Li2NiSi3 (P63/mmc) by DFT-r2SCAN -> crystallographic density D_x 3.28 g/cm³, E_compound − E_competing phases -11 meV per atom, atomisation energy per atom 3.98 eV/atom, density of states at the Fermi energy 0.13 per eV per atom
AgAl₄ (P6₃/mmc) by r²SCAN+rVV10 -> crystallographic density D_x 4.46 g/cm³, E_compound − E_competing phases 9 meV per atom, atomisation energy per atom 3.64 eV/atom, density of states at the Fermi energy 0.31 per eV per atom
ordered Rb₀.₅Li₀.₅ScS₂ (R3̄m) by r²SCAN+rVV10 -> crystallographic density D_x 3.11 g/cm³, E_compound − E_competing phases 7 meV per atom, atomisation energy per atom 4.92 eV/atom
h-ZrRuP (P-62m) by DFT-r2SCAN -> crystallographic density D_x 8.12 g/cm³, E_compound − E_competing phases 17 meV per atom, atomisation energy per atom 6.33 eV/atom, density of states at the Fermi energy 0.76 per eV per atom
BaCN2 (I4/mcm) by DFT-r2SCAN -> crystallographic density D_x 4.51 g/cm³, E_compound − E_competing phases -444 meV per atom, atomisation energy per atom 5.75 eV/atom; vs observed: BaCN2 (orthorhombic, Pn21a or Pnma): density = 3.11 g/cm³ (single crystal, X-ray density, X-ray diffraction)
rhombohedral La2NiMnO6 (R-3) by r²SCAN+rVV10 -> crystallographic density D_x 7.08 g/cm³, E_compound − E_competing phases -45 meV per atom, atomisation energy per atom 6.30 eV/atom
Ho₂Hg (Pnma) by DFT-r2SCAN -> crystallographic density D_x 10.98 g/cm³, density of states at the Fermi energy 0.25 per eV per atom
Zr11NbSbTe3 (P1) by DFT-r2SCAN -> crystallographic density D_x 7.32 g/cm³, E_compound − E_competing phases 35 meV per atom, atomisation energy per atom 5.44 eV/atom, density of states at the Fermi energy 0.73 per eV per atom
Ag₂BeCl₆ (C2) by r²SCAN+rVV10 -> crystallographic density D_x 3.72 g/cm³, atomisation energy per atom 2.91 eV/atom, density of states at the Fermi energy 0.197 per eV per atom
Lu₂O₂Te (P3̄m1) by DFT-r2SCAN -> crystallographic density D_x 9.49 g/cm³, E_compound − E_competing phases 77 meV per atom, atomisation energy per atom 6.40 eV/atom
Rb₂CaSnPo₄ (I4̄2m) by r²SCAN+rVV10 -> crystallographic density D_x 6.11 g/cm³, atomisation energy per atom 3.04 eV/atom
RaBaFeMoO6 (F-43m) by r²SCAN+U -> crystallographic density D_x 7.36 g/cm³, E_compound − E_competing phases 0 meV per atom
CuCl (P4₂/ncm) by DFT-r2SCAN -> crystallographic density D_x 3.65 g/cm³, E_compound − E_competing phases 57 meV per atom, atomisation energy per atom 3.15 eV/atom; vs observed: CuCl (F-43m): cohesive energy = 3.16 eV per atom (heats of formation); CuCl (phase not stated): density = 4.14 g/cm³ (cubic crystals)
Na₃(SeO₄)F (P4̄3m) by DFT-r2SCAN -> crystallographic density D_x 3.07 g/cm³, E_compound − E_competing phases 38 meV per atom, atomisation energy per atom 3.78 eV/atom
Pb2PtBr6 (P21/c) by r²SCAN+rVV10 -> crystallographic density D_x 6.87 g/cm³, E_compound − E_competing phases 20 meV per atom, atomisation energy per atom 3.14 eV/atom
CsCuO₂ (Cmcm) by r²SCAN+rVV10 -> crystallographic density D_x 4.44 g/cm³, E_compound − E_competing phases -57 meV per atom, atomisation energy per atom 3.82 eV/atom